[r2SCAN meta-GGA] C2H3O7PU in P21/c, P 2p, reference: CoP, in space group 62: binding energy with respect to the top of the valence band = 130.81 eV, core-level binding energy shift = 1.31 eV, core-level shift excluding final-state screening = -1.23 eV, final-state relaxation component of ΔBE = 2.54 eV